Computed values

rhombohedral NaLuS$_{2}$ (R$\bar{3}$m, rhombohedral) by r2SCAN → vibrational free energy at 50 K 34 meV atom⁻¹, vibrational free energy at 100 K 30 meV atom⁻¹, vibrational free energy at 200 K 13 meV atom⁻¹, vibrational free energy at 298 K -15 meV atom⁻¹, vibrational free energy at 600 K -142 meV atom⁻¹, vibrational free energy at 1000 K -371 meV atom⁻¹
BaGa4Sb2O12 (I4/m) by r2SCAN → vibrational free energy at 50 K 71 meV atom⁻¹, vibrational free energy at 100 K 69 meV atom⁻¹, vibrational free energy at 200 K 61 meV atom⁻¹, vibrational free energy at 298 K 46 meV atom⁻¹, vibrational free energy at 600 K -36 meV atom⁻¹, vibrational free energy at 1000 K -199 meV atom⁻¹
barite-type CsClO$_{4}$ by r2SCAN → vibrational free energy at 50 K 78 meV atom⁻¹, vibrational free energy at 100 K 73 meV atom⁻¹, vibrational free energy at 200 K 53 meV atom⁻¹, vibrational free energy at 298 K 26 meV atom⁻¹, vibrational free energy at 600 K -89 meV atom⁻¹, vibrational free energy at 1000 K -293 meV atom⁻¹
GaAlO3 (Pna21) by r2SCAN → vibrational free energy at 50 K 82 meV atom⁻¹, vibrational free energy at 100 K 81 meV atom⁻¹, vibrational free energy at 200 K 76 meV atom⁻¹, vibrational free energy at 298 K 64 meV atom⁻¹, vibrational free energy at 600 K -5 meV atom⁻¹, vibrational free energy at 1000 K -149 meV atom⁻¹
monoclinic MnCO3 (P2/c) by r²SCAN+U → vibrational free energy at 50 K 102 meV atom⁻¹, vibrational free energy at 100 K 100 meV atom⁻¹, vibrational free energy at 200 K 92 meV atom⁻¹, vibrational free energy at 298 K 77 meV atom⁻¹, vibrational free energy at 600 K 0.0 meV atom⁻¹, vibrational free energy at 1000 K -150 meV atom⁻¹
rhombohedral Y$_{2}$Zn$_{17}$ (R$\bar{3}$m, rhombohedral) by r2SCAN → vibrational free energy at 50 K 26 meV atom⁻¹, vibrational free energy at 100 K 21 meV atom⁻¹, vibrational free energy at 200 K 0.0 meV atom⁻¹, vibrational free energy at 298 K -33 meV atom⁻¹, vibrational free energy at 600 K -178 meV atom⁻¹, vibrational free energy at 1000 K -430 meV atom⁻¹
hexagonal La(BF$_{4}$)$_{3}$ (P6$_{3}$/m, hexagonal) by r2SCAN → vibrational free energy at 50 K 81 meV atom⁻¹, vibrational free energy at 100 K 78 meV atom⁻¹, vibrational free energy at 200 K 66 meV atom⁻¹, vibrational free energy at 298 K 46 meV atom⁻¹, vibrational free energy at 600 K -46 meV atom⁻¹, vibrational free energy at 1000 K -221 meV atom⁻¹
tetragonal Sr$_{2}$BiNiO$_{6}$ (I4/m, tetragonal) by r²SCAN+U → vibrational free energy at 50 K 53 meV atom⁻¹, vibrational free energy at 100 K 51 meV atom⁻¹, vibrational free energy at 200 K 39 meV atom⁻¹, vibrational free energy at 298 K 18 meV atom⁻¹, vibrational free energy at 600 K -84 meV atom⁻¹, vibrational free energy at 1000 K -276 meV atom⁻¹
trigonal Cd$_{5}$TeSe$_{4}$ (P3m1, trigonal) by r²SCAN+rVV10 → vibrational free energy at 50 K 20 meV atom⁻¹, vibrational free energy at 100 K 12 meV atom⁻¹, vibrational free energy at 200 K -17 meV atom⁻¹, vibrational free energy at 298 K -58 meV atom⁻¹, vibrational free energy at 600 K -227 meV atom⁻¹, vibrational free energy at 1000 K -511 meV atom⁻¹
monoclinic Y$_{2}$SnSe$_{4}$ (C2/m, monoclinic) by r²SCAN+rVV10 → vibrational free energy at 50 K 22 meV atom⁻¹, vibrational free energy at 100 K 16 meV atom⁻¹, vibrational free energy at 200 K -10 meV atom⁻¹, vibrational free energy at 298 K -48 meV atom⁻¹, vibrational free energy at 600 K -206 meV atom⁻¹, vibrational free energy at 1000 K -476 meV atom⁻¹
monoclinic HfTiS$_{4}$ (P2/m, monoclinic) by r²SCAN+rVV10 → vibrational free energy at 50 K 41 meV atom⁻¹, vibrational free energy at 100 K 38 meV atom⁻¹, vibrational free energy at 200 K 23 meV atom⁻¹, vibrational free energy at 298 K -2 meV atom⁻¹, vibrational free energy at 600 K -118 meV atom⁻¹, vibrational free energy at 1000 K -331 meV atom⁻¹
orthorhombic La$_{2}$SnO$_{5}$ (Pnma, orthorhombic) by r2SCAN → vibrational free energy at 50 K 54 meV atom⁻¹, vibrational free energy at 100 K 52 meV atom⁻¹, vibrational free energy at 200 K 39 meV atom⁻¹, vibrational free energy at 298 K 19 meV atom⁻¹, vibrational free energy at 600 K -84 meV atom⁻¹, vibrational free energy at 1000 K -276 meV atom⁻¹